* PbCdSnS3 [P3m1], +1.5% biaxial strain in the (0001) plane, other dimensions held: HSE calculated Eg 1.02 eV
* Ni2CuAl [I4/mmm], germanium dopant on an aluminum site (GeAl), 1 out of 8: HSE DOS near EF (about ±0.4 eV) 0.241 states/eV per atom
* ordered Mg0.2Cd0.2Zn0.6Se [Imm2]: GGA-PBEsol compression modulus 58 GPa
* CsUPuO6 [Imma]: r²SCAN ΔE_hull 33 meV per atom, E_coh 5.96 eV per atom, density ρ 6.80 g/cm3, spin-orbit-corrected formation energy per atom -3.094 eV per atom
* Y2SiO4S [Pbcm]: r²SCAN Fröhlich polaron coupling constant for holes 3.45, binding energy E_pol of a hole polaron 194 meV, ⟨ħω_LO⟩ 53 meV
* ordered Ta0.5Nb0.5CoSi [P-4m2], biaxially strained by -1.5% in the (001) plane: LDA calculated Eg 0.92 eV
* FeMo [Pm-3m]: GW (G0W0 from PBEsol) calculated Eg 0.00 eV
* Mg5ZnO6 [C2/m]: Boltzmann equation in r²SCAN r2SCAN Boltzmann-transport lattice thermal conductivity anisotropy (highest/lowest direction) at 300 K 1.11, minimum over directions of the lattice thermal conductivity κl at 300 K from r2SCAN Boltzmann transport 17.41 W/m-K, average relative linewidth ⟨Γ/ω⟩ at 300 K from the r2SCAN phonon Boltzmann equation 1.24 %, average lattice thermal conductivity at 300 K from the Boltzmann transport equation with r2SCAN 18.16 W/m-K
* Ba2CrSbO6 [Fm-3m], biaxially strained by +1.5% in the (111) plane: r²SCAN+SOC net magnetic moment μ 0.30 μB/atom
* CuHgSeBr [Pmma], vacancy on the mercury sublattice (VHg), 2f (0.25, 0.5, 0.72), μi fixed by equilibrium with the decomposition products: r²SCAN+rVV10 with HSE06 band edges (remark: further charges may be stable) charge-state -2 formation energy (EF at the VB maximum) 2.88 eV
* TeSe2O6 [R3]: r²SCAN and r²SCAN+rVV10 refractive index n⊥ for polarisation normal to c 2.332, refractive index for light polarized along the c axis 1.971
* amorphous Si3N4, Ce on Si's site, mean over sites: HSE (remark: this method failed its lab check in oxides; a learned potential made the glass) acceptor ionization energy (-/0) 1.99 eV, (-/0) charge transition level below the CBM 2.22 eV
* ordered CdSiAs0.5P1.5 [C2], vacancy on the silicon sublattice (VSi): HSE (remark: further charges may be stable) (+/2+) charge transition level above the VBM 0.57 eV, (+/2+) charge transition level below the CBM 1.34 eV, (0/+) charge transition level above the VBM 0.67 eV, donor ionization energy (0/+) 1.24 eV, (2-/0) charge transition level above the VBM 1.57 eV, (2-/0) charge transition level below the CBM 0.34 eV
* PdGa6 [Cmcm]: r²SCAN interband part of Im ε(ω) at a photon energy of 3 eV 13, interband part of Im ε(ω) at a photon energy of 5 eV 5.4
* Y3NCl6 [P-1]: r²SCAN me* (8° from a*) 2.6 m₀, conduction-band effective mass at 15° from the c axis 4.1 m₀, effective mass of electrons (20° from the normal to the a–c plane) 7.0 m₀
* C8H18N2S4 [C2/m]: rVV10 hole effective mass mh* harmonically averaged over directions 2.834 m₀
* Ba4Rh6O19 [I23], (301) surface: r²SCAN surface energy σ 0.90 J/m2
* ordered Ga0.25Al1.75NSb [R3m]: r²SCAN formation energy -0.52 eV per atom
* HfCoZnAl [F-43m]: r²SCAN average QTAIM charge of Hf 1.34 e, average QTAIM charge of Co -1.58 e, average QTAIM charge of Zn -0.87 e, average QTAIM charge of Al 1.11 e
* Ba8La [I4/mmm]: r²SCAN product of resistivity and electron mean free path along the least favourable axis 49.2 ×10⁻¹⁶ Ω m², spin polarisation of the current 41 %
* ordered Si0.5Ge0.375Sn0.125 [Cm]: GGA-PBEsol formation energy 0.15 eV per atom
* P4/mbm V3B2(100) on Fm-3m KBr(100): r²SCAN+rVV10 (remark: this method failed a lab check: work of separation) work of separation (WoS) 0.87 J/m2
* CuAlGaS3Br [Cm]: GGA-PBEsol volume 21.1 A^3/atom
* BiNi8CuSn2 [P3m1]: PET-OMat-S (machine-learned potential) elastic modulus C11 224.1 GPa, elastic modulus C12 125.8 GPa, elastic modulus C13 101.5 GPa, elastic modulus C33 228.2 GPa, elastic modulus C44 21.01 GPa
* wolframite-type ScTaO4 [P2/c], hydrogen interstitial (H_i): DD-RSH-CAM (remark: further charges may be stable) (-/+) charge transition level above the VBM 5.64 eV, (-/+) charge transition level below the CBM 1.43 eV
* AgCu2Sc3Se6 [C2/m]: r²SCAN net magnetic moment μ 0.00 μB/atom
* P-6m2 MoP(10-10) on I-42d AgGaSe2(110): r²SCAN+rVV10 with HSE06 band edges (remark: this method failed a lab check: a barrier's change between two metals on one substrate) φBn 0.26 eV, φBp 1.12 eV
* CaPd12B4 [Im-3]: r²SCAN average volume of calcium atoms by Bader partitioning 11.2 Å^3, average volume of palladium atoms by Bader partitioning 17.0 Å^3, average volume of boron atoms by Bader partitioning 6.5 Å^3
* Ca2Ag17 [R-3m], (01-12) surface: r²SCAN vacuum work function 3.75 eV
* CsAg3S2 [C2/m], electron carriers: r²SCAN + spin-orbit coupling (remark: The undoped crystal's own electrons and holes change the coefficient by 10 μV/K or more up to 10¹⁸ per cm³ at 900 K, and the second set's often at heavier doping and lower temperature too. Those values hang on the gap, and on giving electrons and holes the same relaxation time. r2SCAN usually makes a gap too narrow. HSE06 gives these bands a gap of 1.31 eV) absolute Seebeck coefficient S(T = 900 K) at doping level N = 1e+18 cm⁻³ -330 μV K⁻¹, absolute Seebeck coefficient S(T = 900 K) at doping level N = 1e+19 cm⁻³ -287 μV K⁻¹, absolute Seebeck coefficient S(T = 900 K) at doping level N = 1e+20 cm⁻³ -125 μV K⁻¹
* SrGa2Ge2O8 [P2_1/c], cobalt dopant on a gallium site (CoGa), 4e (0.43, 0.08, 0.73), under optimal growth conditions for forming this defect: r²SCAN with HSE06 band edges (remark: further charges may be stable) charge-state +2 formation energy (EF at the VB maximum) -0.60 eV, charge-state +1 formation energy (EF at the VB maximum) -0.89 eV, charge-state 0 formation energy (EF at the VB maximum) 0.74 eV, charge-state -1 formation energy (EF at the VB maximum) 4.23 eV
* BaSb2F12 [P-1], electrons: HSE06 + spin-orbit coupling absolute Seebeck coefficient S(T = 300 K) at doping level N = 1e+18 cm⁻³ -458 μV K⁻¹, absolute Seebeck coefficient S(T = 300 K) at doping level N = 1e+19 cm⁻³ -263 μV K⁻¹, absolute Seebeck coefficient S(T = 300 K) at doping level N = 1e+20 cm⁻³ -99 μV K⁻¹